CoIrGe<sub>4</sub> (space group P4/mmm, no. 123) by r²SCAN => zz component of the Co electric-field-gradient tensor in its principal axis system -1.41 ×10²¹ V/m², EFG asymmetry (Co) 0.00, magnitude of C<sub>Q</sub>(Co) 14.3 MHz, highest-frequency Co NQR line 3.07 MHz, zz component of the Ge electric-field-gradient tensor in its principal axis system 3.92 ×10²¹ V/m², EFG asymmetry (Ge) 0.45
TaCoNi14 (space group Amm2) by r²SCAN => zz component of the Ta electric-field-gradient tensor in its principal axis system -6.23 ×10²¹ V/m², EFG asymmetry (Ta) 0.24, magnitude of C<sub>Q</sub>(Ta) 478 MHz, highest-frequency Ta NQR line 102 MHz, zz component of the Co electric-field-gradient tensor in its principal axis system 1.42 ×10²¹ V/m², EFG asymmetry (Co) 0.19
Sc<sub>2</sub>AsS (space group P6<sub>3</sub>/mmc, no. 194) by r²SCAN => zz component of the Sc electric-field-gradient tensor in its principal axis system -0.65 ×10²¹ V/m², EFG asymmetry (Sc) 0.00, magnitude of C<sub>Q</sub>(Sc) 3.47 MHz, highest-frequency Sc NQR line 0.743 MHz, zz component of the As electric-field-gradient tensor in its principal axis system 1.70 ×10²¹ V/m², EFG asymmetry (As) 0.00
CuHPO<sub>3</sub>·2H<sub>2</sub>O (space group P2<sub>1</sub>2<sub>1</sub>2<sub>1</sub>, no. 19) by r²SCAN => zz component of the Cu electric-field-gradient tensor in its principal axis system -16.8 ×10²¹ V/m², EFG asymmetry (Cu) 0.06, magnitude of C<sub>Q</sub>(Cu) 89.6 MHz, highest-frequency Cu NQR line 44.8 MHz, zz component of the P electric-field-gradient tensor in its principal axis system -2.51 ×10²¹ V/m², EFG asymmetry (P) 0.25